Crystal, Symmetry, Method, Remark, Result
Y2PdGa, P21/m, r2SCAN meta-GGA, -, colour CIELAB (L*) 78; colour CIELAB (a*) 0.00; colour CIELAB (b*) 12; colour CIELAB (C*) 12
trigonal Al₂Ba₃HfO₈, "P-3m1, #164", r2SCAN meta-GGA, -, bulk modulus 112 GPa
a-Al₂O₃-Ta₂O₅ (molar ratio 76:24), -, r²SCAN+rVV10, a learned potential made the glass, mean Born charge (Al) 2.94 e; mean Born charge (O) -1.99 e; mean Born charge (Ta) 5.18 e
tetragonal Al₂Ru₂Sc, "P4/mbm, #127", r2SCAN meta-GGA, -, absorption of a small sphere in water (400 to 700 nm) 18 μm²/μm³; absorption of a small sphere in water (700 to 1350 nm) 4.5 μm²/μm³